{"compound": "Ti4SiN3", "space_group": "P6_3/mmc", "system": "evaluated at temperature T = 600 K", "method": "r²SCAN", "upper cut-off frequency enclosing 50% of the integrated spectral thermal conductivity κ(ω) [1/cm]": 139, "upper cut-off frequency enclosing 90% of the integrated spectral thermal conductivity κ(ω) [1/cm]": 245}